Calculated properties

Crystal & Symmetry & Theory & Remark & Result \\
\hline
RhSe6Cl3 & R-3c & r²SCAN+rVV10 & - & energy above hull (E_hull) 0.0 meV/atom; cohesive energy of the solid 3.00 eV atom⁻¹; mass per unit volume 4.83 g/cm³ \\
CaAc2H8 & Immm & r2SCAN & - & energy above hull (E_hull) 6 meV/atom; cohesive energy of the solid 3.20 eV atom⁻¹; mass per unit volume 5.89 g/cm³; DFT+SOC formation energy -0.668 eV atom⁻¹ \\
Cs(HF)(H2PO4) & Pbca & r2SCAN & - & energy above hull (E_hull) 0.0 meV/atom; cohesive energy of the solid 4.26 eV atom⁻¹; mass per unit volume 3.00 g/cm³ \\
C6H4B2O4 & Pbca & r²SCAN+rVV10 & - & energy above hull (E_hull) 430 meV/atom; cohesive energy of the solid 5.60 eV atom⁻¹; mass per unit volume 1.70 g/cm³ \\
HoAl3(BO3)4 & R32 & r2SCAN & 4f levels left out & energy above hull (E_hull) 0.0 meV/atom; mass per unit volume 4.46 g/cm³ \\
RbKCl2F8 & I-4 & r2SCAN & - & energy above hull (E_hull) 35 meV/atom; cohesive energy of the solid 2.45 eV atom⁻¹; mass per unit volume 2.94 g/cm³ \\
Fr2AmBr4 & I4/mmm & r²SCAN+rVV10 & - & energy above hull (E_hull) 36 meV/atom; mass per unit volume 5.38 g/cm³; DFT+SOC formation energy -1.975 eV atom⁻¹ \\
MnSn2Te3 & Pnma & r²SCAN+rVV10 & - & energy above hull (E_hull) 82 meV/atom; cohesive energy of the solid 3.28 eV atom⁻¹; mass per unit volume 5.84 g/cm³; DFT+SOC formation energy -0.285 eV atom⁻¹ \\